Compound & Space group & Case & Theory & E$_{f}$ [eV] \\
\hline
rhombohedral nickel titanium oxide (Ni$_{7}$Ti$_{9}$O$_{24}$) & R3, no. 146 & neutral missing O atom, O-rich growth conditions & DFT-r2SCAN & 5.16 \\
PdAu6Cu & P4/mmm & neutral Au-on-Cu antisite, 32-atom cell, from the pure elements & DFT-r2SCAN & 0.12 \\